r²SCAN gives Pt3NiSi8 (Pm-3m, No. 221) a density of states within about 0.4 eV of the Fermi level of 0.279 states/eV per atom.
r²SCAN gives Rh4Y2Ge3 (Cmce, No. 64) a states at the Fermi level per eV per atom of its element (Y 4d) of 0.48, a states at the Fermi level per eV per atom of its element (Rh 4d) of 0.41, a states at the Fermi level per eV per atom of its element (Ge 4s) of 0.035 and a states at the Fermi level per eV per atom of its element (Ge 4p) of 0.32.
r²SCAN predicts that Na2ScPuS4 (P2/m) has a sizes of spin moments (with spin-orbit coupling, Pu) of 4.50 μB.
r2SCAN+SOC predicts that the neutral Sb_Se defect (next to 3 Cu) in SnCuSbSe3 (P2_1/m, No. 11) (24-atom supercell, referenced to the pure elements) (remark: doubtful: it includes the strain energy of another functional's geometry) has a defect formation energy of 1.30 eV.
r2SCAN+rVV10 with HSE06 band edges gives the F_Se defect in In4CdAs4Se (R3m, No. 160) (defect formation energy minimized over growth conditions) (remark: further charges may be stable) a formation energy with Fermi level at valence band top (charge +1) of 0.65 eV and a formation energy with Fermi level at valence band top (charge -1) of 1.94 eV.
r2SCAN+rVV10 gives In2O3(0001) (corundum structure) covered by Ag(001) (remark: this method failed a lab check: a work of adhesion's change between two substrates) a work of separation of 1.23 J/m², a work of adhesion (at most twice the metal's surface energy) of 1.23 J/m² and a contact angle of 93 degrees.
r2SCAN+rVV10 predicts that the (12-35) surface of Na6LiSc14As7S14 (R-3) (remark: may be polar) has a surface energy of 0.86 J/m2.
r²SCAN gives Zn2Pt2Pd3 (C2/m, No. 12) an absorption of a small sphere in water (400 to 700 nm) of 17 μm²/μm³ and an absorption of a small sphere in water (700 to 1350 nm) of 3.9 μm²/μm³.
PBEsol+DMFT gives NiFe2Si (P4/mmm, No. 123) a calculated band gap of 0.00 eV.
HSE gives ScAgSe2 (R3m, No. 160) a calculated band gap of 1.73 eV.
r2SCAN+rVV10 gives MoSe2 (P-6m2, No. 187) an energy of formation of -0.75 eV/atom. When MoSe2 (P63/mmc) is measured, the formation enthalpy is -234.4 kJ/mol (298 K, fluorine combustion calorimetry).
GW (G0W0@r2SCAN) predicts that GeBr3 (R-3, No. 148) (lattice fixed to that of GeI3) has a calculated smallest direct gap of 5.757 eV.
r²SCAN predicts that ZnIr2Sc3 (P4/mmm, No. 123) has a nearest neighbours (Sc–Ir) of 2.77 Å and a nearest neighbours (Sc–Zn) of 2.88 Å.
r2SCAN+rVV10 gives TlRbGeI4 (I4mm, No. 107) an energy above hull of 62 meV/atom, a cohesive energy of 2.65 eV/atom, a density of 4.90 g/cm³ and a formation energy with spin-orbit coupling of -0.746 eV/atom.
HSE predicts that Ce2LiO2S2 (C2/m, No. 12) has a sizes of the largest moments within atomic spheres (Ce) of 0.49 μB.
r²SCAN gives Ba2WO5 (Pnma) a strongest Raman line of 821 cm-1, a strongest Raman line percent of area of 32, a strongest Raman line efficiency of 370 ×10⁻⁹ per cm per sr, a total Raman efficiency of 1200 ×10⁻⁹ per cm per sr and a mean electronic permittivity of 4.22.